1. Al₂TaVN₄ (Pmmn): r2SCAN volume of the conventional unit cell (16 atoms) 142.2 Å³
2. SnBO₃ (R3̄): r2SCAN unit-cell volume (hexagonal axes) 355.8 Å³, number of atoms in the cell 30, volume per atom 11.86 Å³
3. FePd4Au (Pmmm): PBEsol unit cell volume 87.55 Å³, number of atoms in the cell 6, volume per atom 14.59 Å³
4. K₂MgGeTe₄ (I4̄2m): vdW-DF2 unit-cell volume 581.9 Å³, number of atoms in the cell 16
5. brookite titania (Pbca): GFN1-xTB (tight binding) unit cell volume (24 atoms) 230.5 Å³
6. In₇Pb₅ (Pmm2): PET-MAD-S 1.6 (machine-learned potential) volume of the conventional unit cell (12 atoms) 340.4 Å³, volume per atom 28.37 Å³
7. FeCu₇ (Fm3̄m): PBEsol volume of the conventional unit cell 368.6 Å³, number of atoms in the cell 32
8. Au₂Ta₄N₃ (P6₃/mmc): r2SCAN cell volume 234.5 Å³, number of formula units Z 2
9. LuInS₃ (Cmc2₁): rev-vdW-DF2 volume of the conventional unit cell 498.0 Å³, number of formula units Z 4, volume per atom 24.90 Å³
10. Ta6Nb (R-3): r2SCAN volume of the conventional unit cell (hexagonal axes, 21 atoms) 378.9 Å³, volume per atom 18.04 Å³
11. H-phase Ti₂AlC: revPBE+D3 volume of the unit cell (8 atoms) 105.8 Å³
12. Sb₆O₁₃ (Cm): PBE unit cell volume 581.8 Å³, number of formula units Z 2, volume per atom 15.31 Å³